Pt2CuIn in Pmmm / r2SCAN / cell volume (4 atoms): 61.68 Å³ / volume per atom: 15.42 Å³
Tm5In3 in P63/mcm / r2SCAN / conventional cell volume (16 atoms): 441.4 Å³